compound; space group; method; result
tetragonal YHf₂TaO₈; I4̄m2, tetragonal; MACE-MPA-0 (machine-learned potential); volume of the unit cell (24 atoms) 333.3 Å³
UCdNAs; R-3m; PET-OMat-S (machine-learned potential); volume of the unit cell (hexagonal axes, Z = 6) 469.9 Å³
tetragonal LaPd₂Ga₂; P4/nmm, tetragonal; r²SCAN; volume of the unit cell (Z = 2) 196.1 Å³
AgP2; P21/c; r²SCAN; "volume of the unit cell (Z = 4) 227.4 Å³; volume per atom 18.95 Å³"
orthorhombic HfNb₅; Cmmm, orthorhombic; LDA; volume of the unit cell (Z = 2) 214.1 Å³
tetragonal In₂GaAlP₄; I4̄2m, tetragonal; GGA-PBEsol; "volume of the unit cell 363.1 Å³; number of formula units Z 2"
tetragonal TiIn₃; I4/mmm, tetragonal; r²SCAN; volume of the unit cell (Z = 2) 168.1 Å³
orthorhombic ScBa₂Cu₃O₇; Pmmm, orthorhombic; SevenNet-0 (machine-learned potential); "volume of the unit cell (13 atoms) 172.7 Å³; volume per atom 13.29 Å³"
monoclinic Pb₄S₂SeTe; C2/m, monoclinic; GGA-PBEsol; volume of the unit cell (16 atoms) 448.3 Å³
β-InSe; -; LDA; "volume of the unit cell 224.9 Å³; number of atoms in the cell 8"
orthorhombic HfTaN₃; Pnma, orthorhombic; r²SCAN; "volume of the unit cell 209.4 Å³; number of formula units Z 4"
rhombohedral ScInO₃; R3̄c, rhombohedral; r²SCAN; "volume of the unit cell (hexagonal axes) 369.6 Å³; number of formula units Z 6"